Li$_4$Ca$_3$Si$_2$N$_6$ (space group C2/m) by r2SCAN -> shortest Si–N distance 1.71 Å, shortest Li–N distance 1.96 Å, shortest Ca–N distance 2.40 Å
antifluorite diiridium phosphide by r2SCAN -> (1/ρ)(dρ/dT) at 300 K 0.37 % per K, 77 K resistivity 0.63 μΩ·cm, electrical resistivity ρ at 300 K of a 8 nm wire oriented along the most favourable of the three axes 13 μΩ·cm, 300 K current-weighted mean free path of conduction electrons 24 nm, Drude relaxation time at 300 K 20 fs, electronic thermal conductivity κ$_e$ at 300 K estimated using the Wiedemann-Franz law 190 W/m·K
ordered Mg$_{0.25}$Zn$_{0.75}$O (space group Cm), Al-for-Mg substitution (AlMg), in the growth regime where the defect forms most readily by r2SCAN with HSE06 band edges -> defect formation energy at the valence band maximum (q = +1) -2.61 eV, defect formation energy at the valence band maximum (q = 0) 0.41 eV
Sr$_3$Ga$_3$N$_5$ (space group P$\bar{1}$) by r2SCAN -> conduction-band effective mass 0.24 m0
HfTe4 (space group P4/mcc) by HSE06 -> mean atomic volume 31.8 A^3/atom
CaCu5-type YNi$_5$ by r2SCAN -> magnetic moment per atom 0.32 μB per atom
Fr$_2$Pb(NO$_3$)$_2$Cl$_2$ (space group I4$_1$/amd) by r2SCAN -> ΔE$_{hull}$ 0.0 meV/atom, calculated density 5.10 g/cm3, heat of formation with spin-orbit effects included -1.116 eV atom⁻¹
Ta$_3$WS$_8$ (space group Cm) by r2SCAN+rVV10 -> mean atomic volume 19.1 A^3/atom
YLF (space group I4$_1$/a), at a temperature of 600 K by r2SCAN -> cutoff frequency for 50% of the phonon heat transport in 100 nm grains 71 cm^-1, cutoff frequency for 90% of the phonon heat transport in 100 nm grains 267 cm^-1
SrCaAg$_2$As$_2$ (space group P$\bar{3}$m1) by r2SCAN -> square root of the c-axis mean-square displacement (MSD) of As at 298 K 0.136 Å, rms displacement of As perpendicular to c at 298 K 0.090 Å
Sc$_5$Pt$_4$Si$_6$ (space group Immm) by r2SCAN -> Fermi-level density of states g(E$_F$) in the presence of SOC 0.27 per eV per atom, cohesive energy with SOC 5.71 eV atom⁻¹
AgCdInS$_3$ (space group Cm), hole transport by r2SCAN + SOC (remark: The undoped crystal's own electrons and holes change the coefficient by 10 μV/K or more up to 10¹⁸ per cm³ at 600 K and up to 10¹⁹ at 900 K, and the second set's often at heavier doping and lower temperature too. Those values, of which some even have their sign reversed, hang on the gap, and on giving electrons and holes the same relaxation time. r2SCAN usually makes a gap too narrow. HSE06 gives these bands a gap of 1.25 eV) -> maximum S²σ/τ at 300 K 13 ×10¹⁰ W/(m K² s), maximum S²σ/τ at 600 K 23 ×10¹⁰ W/(m K² s), maximum S²σ/τ at 900 K 31 ×10¹⁰ W/(m K² s)